Calculated properties

1. KB6 [Pm-3m]: revPBE cell volume 76.79 Å³, number of formula units Z 1, volume per atom 10.97 Å³
2. tetragonal HfO$_{2}$: DFT-PBEsol unit cell volume (6 atoms) 64.74 Å³
3. orthorhombic Ba$_{3}$ZnO$_{4}$ [Cmmm, #65]: MACE-MPA-0 (machine-learned potential) unit cell volume (Z = 2) 321.5 Å³
4. Ga₆AlBi₇ [R3m]: DFT (LDA) volume of the conventional unit cell (hexagonal axes) 1286 Å³, number of formula units Z 3
5. orthorhombic Al$_{4}$ZrGeO$_{10}$ [Amm2, #38]: SevenNet-l3i5 (machine-learned potential) unit-cell volume (Z = 2) 348.0 Å³
6. trigonal LuCuZnAsP [P3m1, #156]: DFT (r2SCAN) cell volume 89.80 Å³, number of formula units Z 1
7. rhombohedral AuScO$_{2}$ [R$\bar{3}$m, #166]: PBEsol+U unit cell volume (hexagonal axes, 12 atoms) 162.5 Å³
8. monoclinic CdMnV$_{2}$O$_{7}$ [C2, #5]: r2SCAN+U unit cell volume 294.6 Å³, number of formula units Z 2
9. orthorhombic MgAl$_{2}$ZrO$_{6}$ [Imm2, #44]: DFT-PBEsol unit cell volume (Z = 2) 190.1 Å³, volume per atom 9.505 Å³
10. Li2WO4 [R-3]: DFT (r2SCAN) volume of the unit cell (hexagonal axes, Z = 18) 1700 Å³
11. tetragonal La$_{4}$HfN$_{5}$ [I4, #79]: DFT (r2SCAN) unit cell volume 342.8 Å³, number of formula units Z 2
12. monoclinic Tl$_{4}$InBr$_{3}$I$_{2}$ [C2/m, #12]: hybrid DFT (HSE06) volume of the unit cell 823.9 Å³, number of atoms in the cell 20
13. tetragonal NaFeBr$_{4}$ [P4/mmm, #123]: DFT-PBEsol conventional cell volume 199.4 Å³, number of atoms in the cell 6
14. tetragonal LaNiGe$_{2}$Si [I4mm, #107]: DFT-PBEsol conventional cell volume 177.0 Å³, number of atoms in the cell 10
15. tetragonal ordered AgGa$_{0.5}$Al$_{0.5}$Se$_{2}$ [I$\bar{4}$, #82]: DFT-PBEsol unit-cell volume (16 atoms) 386.9 Å³
16. trigonal Ba$_{3}$Y$_{2}$TcO$_{9}$ [P$\bar{3}$m1, #164]: DFT (r2SCAN) volume of the unit cell (15 atoms) 230.7 Å³
17. orthorhombic Nb$_{4}$TaN$_{5}$ [Amm2, #38]: DFT-PBE cell volume 217.7 Å³, number of formula units Z 2, volume per atom 10.88 Å³
18. monoclinic HgAl$_{2}$Se$_{2}$ [C2/m, #12]: DFT-PBEsol unit cell volume 266.8 Å³, number of atoms in the cell 10
19. triclinic Li$_{2}$NpMo$_{2}$O$_{10}$ [P$\bar{1}$, #2]: r2SCAN+U volume of the unit cell 225.6 Å³, number of formula units Z 1
20. cubic RuSe$_{2}$ [Pa$\bar{3}$, #205]: r2SCANh unit-cell volume 210.7 Å³, number of atoms in the cell 12, volume per atom 17.56 Å³
21. tetragonal IrCu [P4/mmm, #123]: DFT (LDA) volume of the conventional unit cell (2 atoms) 25.17 Å³, volume per atom 12.59 Å³
22. tetragonal ordered CsSr$_{0.5}$Ca$_{0.5}$As [P$\bar{4}$m2, #115]: DFT-PBEsol volume of the unit cell 226.4 Å³, number of atoms in the cell 6
23. trigonal LiCaZnF$_{6}$ [P312, #149]: vdW-DF-cx cell volume (9 atoms) 111.9 Å³
24. Zr2Zn3Ga [Pmm2]: DFT (LDA) conventional cell volume (Z = 1) 97.30 Å³